Simulation summary

orthorhombic Ta$_2$AgB$_3$ in #59 by r2SCAN+rVV10 -> net moment per formula unit 0.00 μB
Co2IrPd7 in P4/mmm by r2SCAN -> net moment per formula unit 7.66 μB
Fe4IrPtSi2 in P-4m2 by r2SCAN -> net moment per formula unit 10.99 μB
tetragonal CoCu$_3$Pt$_4$ in #123 by PBEsol (remark: another spin order may be lower) -> net moment per formula unit 2.64 μB